First-principles data

According to r2SCAN, tetragonal Sn2Pd8Te (space group I4/mmm, no. 139) has a field gradient Vzz (Sn) of -3.19 ×10²¹ V/m² and a field gradient's asymmetry (Sn) of 0.00. According to r2SCAN, monoclinic Mn2Y2GeSiC (space group Cm, no. 8) has a field gradient Vzz (C) of -2.10 ×10²¹ V/m² and a field gradient's asymmetry (C) of 0.22.